Experiment gives Zn (P63/mmc) a resistivity of 5.83 μΩ cm (single crystal, along c, 273 K) and an electron–phonon coupling constant of 0.38 (hcp). Within r2SCAN, hcp zinc is found to have a ρ_c (phonon-limited, 300 K) of 11.86 uOhm cm, an EPC constant λ of 0.711 and an electronic mean free path at T = 300 K of 10.70 nm.